First-principles data

We ran DFT (r2SCAN) on Nd2CuSnO6 in P21/m and found that its unit cell volume (Z = 4) is 506.8 Å³.

We ran r²SCAN+rVV10 on C16H24N6O6S2 in P-1 and found that its unit cell volume (54 atoms) is 494.1 Å³ and its volume per atom is 9.150 Å³.

When TlYTe2 in P63/mmc is calculated with r²SCAN+rVV10, the unit cell volume is 273.4 Å³ and the number of formula units Z is 2.

We ran DFT (r2SCAN) on V5MoCr4 in No. 123 and found that its volume of the conventional unit cell is 130.9 Å³, its number of formula units Z is 1 and its volume per atom is 13.09 Å³.

We ran DFT (LDA) on TiNi2Al in No. 225 and found that its cell volume V (16 atoms) is 192.4 Å³.

We ran r²SCAN+rVV10 on MgBe3Te4 in Pmc21 and found that its unit cell volume is 398.4 Å³, its number of atoms in the cell is 16 and its volume per atom is 24.90 Å³.

We ran DFT (r2SCAN) on Cs2VMnH6 in Fm-3m and found that its unit cell volume (Z = 4) is 585.2 Å³.

We ran r²SCAN+SOC on Ag7Cu2 in No. 12 and found that its unit-cell volume (Z = 2) is 287.8 Å³.

When Ba5NiO2 in No. 2 is calculated with DFT (r2SCAN), the conventional cell volume is 1452 Å³ and the number of formula units Z is 4.

When Ag2WO4 in No. 70 is calculated with r²SCAN+rVV10, the unit-cell volume (56 atoms) is 843.9 Å³.

We ran DFT (PBE) on HfZrN2 in No. 59 and found that its cell volume V is 95.29 Å³ and its number of formula units Z is 2.

We ran rVV10 on ZrNbSe2Te2 in P2/m and found that its unit cell volume is 161.1 Å³, its number of formula units Z is 1 and its volume per atom is 26.85 Å³.

When Sm2Ti2O5S2 in No. 139 is calculated with r²SCAN+D3, the unit-cell volume (Z = 2) is 333.5 Å³.

We ran PET-OMat-S (machine-learned potential) on K2NaSb in No. 216 and found that its cell volume is 550.1 Å³, its number of atoms in the cell is 16 and its volume per atom is 34.38 Å³.

We ran DFT (PBEsol) on Mn2Hf3MoN3 in No. 67 and found that its unit cell volume (Z = 4) is 427.7 Å³.

When TaO2Cl in No. 63 is calculated with hybrid DFT (HSE06), the conventional cell volume is 315.5 Å³, the number of atoms in the cell is 16 and the volume per atom is 19.72 Å³.

We ran PET-OMAD-S (machine-learned potential) on Cd5HgS2Se4 in No. 156 and found that its unit cell volume is 325.0 Å³ and its number of formula units Z is 1.

We ran DFT (r2SCAN) on BaAu in No. 225 and found that its unit cell volume (8 atoms) is 294.5 Å³.

When ZrSi3C2Ge2 in P3m1 is calculated with DFT (PBE), the unit cell volume (8 atoms) is 122.6 Å³ and the volume per atom is 15.33 Å³.

When LuAsO4 in I41/amd is calculated with PET-OMAD-S (machine-learned potential), the volume of the conventional unit cell (Z = 4) is 313.3 Å³.

When Ho5In3Al in No. 193 is calculated with DFT (PBEsol), the volume of the conventional unit cell (Z = 2) is 457.0 Å³.

We ran DFT (r2SCAN) on RbCl3 in P6222 and found that its conventional cell volume (Z = 3) is 379.3 Å³.

When Mg2SnZnO4 in No. 107 is calculated with DFT (PBEsol), the conventional cell volume is 186.0 Å³ and the number of atoms in the cell is 16.

We ran GFN1-xTB (tight binding) on ordered Si0.5Ge0.5 in No. 15 and found that its cell volume V (16 atoms) is 369.6 Å³.